## Be ZIF with Cl at position 2 and N at 4 and 5
PBE-D3 results
bulk modulus B: 16.8 GPa
refractive index: 1.361
static relative permittivity: 2.08

## GaY[Ir(CN)6]2
PBE-D3 results
bulk modulus B: 25.4 GPa
H2O binding energy (BE): 50.0 kJ/mol
mass density (ρ): 2.49 g/cc

## Be ZIF with Cl at position 2 and H at 4 and 5
The DFT code (rVV10) results
bulk modulus B: 14.6 GPa
refractive index: 1.423
static relative permittivity: 2.22